PBEsol gives Mg₂SiS₄ (Fd3̄m) a lowest optical phonon at the zone centre (negative if imaginary) of 101.8 cm⁻¹, a mean lattice thermal conductivity at 300 K of 8.976 W/(m K) and a mean lattice thermal conductivity at 300 K with a single isotope of each element of 9.074 W/(m K).
SevenNet-0 (machine-learned potential) gives NbSiC (P4/nmm) a lowest optical phonon at the zone centre (negative if imaginary) of 41.43 cm⁻¹.
PBEsol gives LiBeSb (P4/nmm) (remark: doubtful) a lowest optical phonon at the zone centre (negative if imaginary) of 15.97 cm⁻¹, a mean electronic relative permittivity of 11.81 and a long-wavelength refractive index (mean over directions) of 3.437.
r2SCAN predicts that hexagonal WSi₂ ((112̄0) biaxial strain, ε = +2%) has a lowest optical phonon at the zone centre (negative if imaginary) of 147.2 cm⁻¹.
PBEsol+D3 predicts that CaF2 (Fm-3m) has a lowest optical phonon at the zone centre (negative if imaginary) of 255.8 cm⁻¹.
SCAN gives a free-standing 2D crystal of CdCl₂ a lowest optical phonon at the zone centre (negative if imaginary) of 102.4 cm⁻¹.
PBEsol gives rock-salt LiF (+1% [001] uniaxial strain) a lowest optical phonon at the zone centre (negative if imaginary) of 273.1 cm⁻¹.
PET-MAD-S 1.6 (machine-learned potential) predicts that AlBP₂ (R3m) (-0.8% [0001] uniaxial strain) has a lowest optical phonon at the zone centre (negative if imaginary) of 141.4 cm⁻¹.
PBEsol gives WSiC₂ (P4̄m2) a lowest optical phonon at the zone centre (negative if imaginary) of 186.3 cm⁻¹.
r2SCAN gives HfZr3N4 (P4/mmm) a lowest optical phonon at the zone centre (negative if imaginary) of 122.6 cm⁻¹.
r2SCAN predicts that HfWC (P3m1) has a lowest optical phonon at the zone centre (negative if imaginary) of 116.6 cm⁻¹.
vdW-DF-C09 predicts that CaSiF6 (Fm-3m) has a lowest optical phonon at the zone centre (negative if imaginary) of -39.69 cm⁻¹.